C6H13NO4 (P2/c) by HSE06 -> calculated energy gap 5.46 eV
CuV(PO₄)₂ (No. 11), at 300 K by r²SCAN -> median group velocity of heat-carrying phonons along the direction of highest thermal conductivity 2.8 km/s, median lifetime of the phonons responsible for heat conduction along the easiest heat-flow direction 19 ps
Ba-Rh-Zn compound Ba₆RhZn₂ (No. 14) by r²SCAN -> V_zz at the Zn nucleus 2.41 ×10²¹ V/m², η_Q(Zn) 0.92, size of the Zn NMR quadrupolar coupling C_Q 7.11 MHz, position of the highest-frequency peak in the zinc NQR spectrum 1.91 MHz
Ca-La-Sn compound Ca₃LaSn₁₂ (No. 123) by r²SCAN -> bulk modulus 52 GPa